DFT results

thallium chloride (Cmcm)
functional: r2SCAN+rVV10
unit cell volume (8 atoms): 235.2 Å³
volume per atom: 29.40 Å³

cesium gallium sulfide (CsGaS₂) (C2)
functional: r²SCAN
cell volume: 563.0 Å³
number of formula units Z: 4

Mn-Fe-Al compound MnFe₂Al₃ (P4/mmm)
functional: AM05
volume of the unit cell (6 atoms): 71.09 Å³

chromium oxide (Cr₃O) (P-31c)
functional: GGA-PBEsol
unit cell volume (Z = 4): 159.0 Å³